First-principles data

r2SCAN gives Cs2La2Ta3NbO14 (Cm) a cell volume V of 1382 Å³ and a number of formula units Z of 4. r²SCAN-L predicts that Mg6BiSbN (F-43m) has a cell volume V (Z = 4) of 705.2 Å³. MACE-MPA-0+D3(BJ) (machine-learned potential) gives InGaS2 (R3m) a cell volume V (hexagonal axes) of 291.3 Å³ and a number of formula units Z of 3. r²SCAN+U predicts that Ba2CoRuO6 (C2/m) has a cell volume V of 534.0 Å³ and a number of atoms in the cell of 40. r2SCAN gives La2HfN2Te2 (I4/mmm) a cell volume V (14 atoms) of 320.6 Å³. vdW-DF3-opt1 gives Y3N2 (R-3m) a cell volume V (hexagonal axes) of 271.0 Å³ and a number of formula units Z of 3. r²SCAN+U gives Ce15Cu2O32 (I4/mmm) a cell volume V of 1296 Å³ and a number of atoms in the cell of 98. SevenNet-l3i5+D3(BJ) (machine-learned potential) predicts that Hg3SiS2F6 (P-3m1) has a cell volume V of 212.7 Å³, a number of formula units Z of 1 and a volume per atom of 17.73 Å³. SevenNet-0 (machine-learned potential) predicts that Pb2HfSnO6 (P4/mmm) has a cell volume V of 141.8 Å³ and a number of atoms in the cell of 10. r²SCAN+rVV10 gives Bi3SbSe2Te4 (Pm) a cell volume V (10 atoms) of 326.5 Å³ and a volume per atom of 32.65 Å³. MACE-MPA-0+D3(BJ) (machine-learned potential) predicts that TiSiC2 (P3m1) has a cell volume V of 45.38 Å³ and a number of formula units Z of 1. rev-vdW-DF2 gives MoSBr (F-43m) a cell volume V (Z = 16) of 982.6 Å³. PBEsol predicts that LiCdPtSn (F-43m) has a cell volume V (16 atoms) of 275.6 Å³. PBE gives NbTi2VSi4 (Pmmm) a cell volume V of 116.6 Å³ and a number of formula units Z of 1. PBEsol gives Zn2N (P42/mnm) a cell volume V of 75.04 Å³, a number of formula units Z of 2 and a volume per atom of 12.51 Å³. PET-OMat-S+D3(BJ) (machine-learned potential) gives SbP (R3m) a cell volume V (hexagonal axes) of 134.0 Å³ and a number of formula units Z of 3. PBEsol gives MgHg2Te3 (Imm2) a cell volume V (12 atoms) of 410.2 Å³. r2SCAN gives Pd2B (Pnnm) a cell volume V of 76.12 Å³ and a number of atoms in the cell of 6. PBEsol gives U3Sb4 (I-43d) a cell volume V (Z = 4) of 717.8 Å³. r2SCAN gives Ti3Mn2Si3 (P63/mcm) a cell volume V of 218.1 Å³, a number of formula units Z of 2 and a volume per atom of 13.63 Å³. PBE gives Mg2PdZn (P4/mmm) a cell volume V (Z = 1) of 68.05 Å³. PBEsol gives Ti2RhCu3Al2 (P3m1) a cell volume V of 112.6 Å³ and a number of atoms in the cell of 8. r2SCAN gives TiSnAs (P4/nmm) a cell volume V (6 atoms) of 125.8 Å³ and a volume per atom of 20.96 Å³. PBEsol predicts that Ga2O3 (Pbcn) has a cell volume V (Z = 4) of 188.9 Å³ and a volume per atom of 9.445 Å³.